* Rb<sub>2</sub>Li<sub>2</sub>CaBr<sub>6</sub> (C2/m, no. 12): r2SCAN+rVV10 shifted to the HSE06 gap refractive index at 13° from [001] at a wavelength of 589 nm 1.68, refractive index n along [010] at λ = 589 nm 1.68, refractive index at 589 nm for light polarized at 41° to a 1.69
* Ti<sub>3</sub>W(PO<sub>4</sub>)<sub>6</sub> (R3, no. 146): r2SCAN shifted to the HSE06 gap ordinary refractive index at 589 nm 1.93, real part of the refractive index for E ∥ c at 589 nm 1.91
* K<sub>2</sub>ZnSnO<sub>4</sub> (I-4, no. 82): r2SCAN shifted to the HSE06 gap ordinary refractive index at 589 nm 1.81, real part of the refractive index for E ∥ c at 589 nm 1.78
* CaFe<sub>3</sub>Si<sub>4</sub>O<sub>12</sub> (C2, no. 5): r2SCAN+U shifted to the HSE06 gap refractive index at 589 nm for light polarized at 18° to a 1.76, refractive index n along [010] at λ = 589 nm 1.77, refractive index at 34° from [001] at a wavelength of 589 nm 1.79
* AgCrS<sub>2</sub> (R3m, no. 160): r2SCAN shifted to the HSE06 gap ordinary refractive index at 589 nm 3.27, real part of the refractive index for E ∥ c at 589 nm 3.36
* ZnNiFeO(PO4)2 (Pnma): r2SCAN+U shifted to the HSE06 gap refractive index n<sub>a</sub> at 589 nm 1.72, refractive index n along [010] at λ = 589 nm 1.35, real part of the refractive index for E ∥ c at 589 nm 1.48
* demicheleite-(Cl) (BiSCl) (Pnma): r2SCAN shifted to the HSE06 gap with spin–orbit coupling refractive index n<sub>a</sub> at 589 nm 2.90, refractive index n along [010] at λ = 589 nm 3.31, real part of the refractive index for E ∥ c at 589 nm 3.15
* FrLiPo (P4/nmm, no. 129): r2SCAN shifted to the HSE06 gap with spin–orbit coupling ordinary refractive index at 589 nm 2.66, real part of the refractive index for E ∥ c at 589 nm 2.70
* KNaUF<sub>6</sub> (P-3, no. 147): r2SCAN+U shifted to the HSE06 gap ordinary refractive index at 589 nm 1.52, real part of the refractive index for E ∥ c at 589 nm 1.54
* AgCrTe<sub>2</sub> (R3m, no. 160): r2SCAN+rVV10 shifted to the HSE06 gap ordinary refractive index at 589 nm 3.78, real part of the refractive index for E ∥ c at 589 nm 4.26
* Na<sub>3</sub>Ni<sub>5</sub>O<sub>10</sub> (P-1, no. 2): r2SCAN+U shifted to the HSE06 gap index of refraction at 589 nm along a principal axis tilted 28° from b 2.24, refractive index at 47° from [001] at a wavelength of 589 nm 2.89, refractive index at 589 nm for light polarized at 5° to a 3.06
* BeGeN<sub>2</sub> (Pna2<sub>1</sub>, no. 33): r2SCAN shifted to the HSE06 gap refractive index n<sub>a</sub> at 589 nm 2.18, refractive index n along [010] at λ = 589 nm 2.18, real part of the refractive index for E ∥ c at 589 nm 2.22
* Rb<sub>2</sub>HfTeS<sub>2</sub> (Cmcm, no. 63): r2SCAN+rVV10 shifted to the HSE06 gap refractive index n<sub>a</sub> at 589 nm 2.24, refractive index n along [010] at λ = 589 nm 2.46, real part of the refractive index for E ∥ c at 589 nm 2.49
* HgIn<sub>4</sub>P<sub>4</sub>S (R3m, no. 160): r2SCAN+rVV10 shifted to the HSE06 gap ordinary refractive index at 589 nm 3.25, real part of the refractive index for E ∥ c at 589 nm 3.36
* CaAl2SiO6 (P1): r2SCAN shifted to the HSE06 gap refractive index at 23° from [001] at a wavelength of 589 nm 1.69, index of refraction at 589 nm along a principal axis tilted 3° from b 1.70, refractive index at 589 nm for light polarized at 39° to a 1.72
* Ba<sub>3</sub>GeO<sub>5</sub> (P4/ncc, no. 130): r2SCAN shifted to the HSE06 gap ordinary refractive index at 589 nm 1.90, real part of the refractive index for E ∥ c at 589 nm 1.91 [experiment: Ba3GeO5 (tetragonal): refractive index = 1.9 (at 589 nm, least principal value), refractive index = 1.91 (at 589 nm, greatest principal value)]
* Y<sub>11</sub>Nb<sub>3</sub>O<sub>24</sub> (P1, no. 1): r2SCAN shifted to the HSE06 gap refractive index at 25° from [001] at a wavelength of 589 nm 2.02, index of refraction at 589 nm along a principal axis tilted 50° from b 2.07, refractive index at 589 nm for light polarized at 39° to a 2.08
* RbAg(SeO<sub>4</sub>)<sub>2</sub> (C2/m, no. 12): r2SCAN shifted to the HSE06 gap refractive index at 20° from [001] at a wavelength of 589 nm 1.76, refractive index n along [010] at λ = 589 nm 2.52, refractive index at 589 nm for light polarized at 46° to a 2.66
* Li<sub>3</sub>SmTb<sub>2</sub>S<sub>6</sub> (C2/m, no. 12): r2SCAN shifted to the HSE06 gap refractive index along c* at a wavelength of 589 nm 2.38, refractive index n along [010] at λ = 589 nm 2.50, refractive index n<sub>a</sub> at 589 nm 2.50
* orthorhombic Sr2US4 (Pbam, #55): r2SCAN+rVV10 shifted to the HSE06 gap refractive index n<sub>a</sub> at 589 nm 2.24, refractive index n along [010] at λ = 589 nm 2.26, real part of the refractive index for E ∥ c at 589 nm 2.38
* Na<sub>2</sub>AgTiF<sub>8</sub> (Cmmm, no. 65): r2SCAN shifted to the HSE06 gap refractive index n<sub>a</sub> at 589 nm 1.74, refractive index n along [010] at λ = 589 nm 1.49, real part of the refractive index for E ∥ c at 589 nm 1.63
* Ag<sub>4</sub>ZrS<sub>4</sub> (I-42m, no. 121): r2SCAN shifted to the HSE06 gap ordinary refractive index at 589 nm 2.70, real part of the refractive index for E ∥ c at 589 nm 2.63
* AgCuAl<sub>2</sub>O<sub>4</sub> (P-6m2, no. 187): r2SCAN shifted to the HSE06 gap ordinary refractive index at 589 nm 2.33, real part of the refractive index for E ∥ c at 589 nm 2.12
* Ba<sub>2</sub>LuAg<sub>5</sub>S<sub>6</sub> (C2/m, no. 12): r2SCAN shifted to the HSE06 gap refractive index n along [010] at λ = 589 nm 2.63, refractive index at 589 nm for light polarized at 25° to a 2.71, refractive index at 31° from [001] at a wavelength of 589 nm 2.74
* FeV2S4 (P1): r2SCAN shifted to the HSE06 gap index of refraction at 589 nm along a principal axis tilted 32° from b 3.34, refractive index at 18° from [001] at a wavelength of 589 nm 3.41, index of refraction at 589 nm along a principal axis tilted 59° from b 4.01
* BaNd2NiO5 (Immm): r2SCAN+U shifted to the HSE06 gap refractive index n<sub>a</sub> at 589 nm 2.09, refractive index n along [010] at λ = 589 nm 2.08, real part of the refractive index for E ∥ c at 589 nm 2.12
* NiSn(SO<sub>4</sub>)<sub>2</sub> (C2/m, no. 12): r2SCAN+U shifted to the HSE06 gap refractive index n<sub>a</sub> at 589 nm 1.81, refractive index n along [010] at λ = 589 nm 1.82, refractive index along c* at a wavelength of 589 nm 1.85
* Sc<sub>2</sub>O<sub>2</sub>S (Fddd, no. 70): r2SCAN shifted to the HSE06 gap refractive index n<sub>a</sub> at 589 nm 2.39, refractive index n along [010] at λ = 589 nm 2.46, real part of the refractive index for E ∥ c at 589 nm 2.53
* RaSrMgP<sub>2</sub> (Cmc2<sub>1</sub>, no. 36): r2SCAN+rVV10 shifted to the HSE06 gap refractive index n<sub>a</sub> at 589 nm 3.08, refractive index n along [010] at λ = 589 nm 3.18, real part of the refractive index for E ∥ c at 589 nm 3.15
* Bi<sub>3</sub>Mn<sub>4</sub>O<sub>12</sub>(NO<sub>3</sub>) (P312, no. 149): r2SCAN+U+rVV10 shifted to the HSE06 gap ordinary refractive index at 589 nm 2.61, real part of the refractive index for E ∥ c at 589 nm 2.48
* Na4La3BiS8 (R-3m): r2SCAN shifted to the HSE06 gap with spin–orbit coupling ordinary refractive index at 589 nm 2.67, real part of the refractive index for E ∥ c at 589 nm 2.46
* ScNb<sub>3</sub>S<sub>6</sub> (P6<sub>3</sub>22, no. 182): r2SCAN shifted to the HSE06 gap ordinary refractive index at 589 nm 5.02, real part of the refractive index for E ∥ c at 589 nm 3.60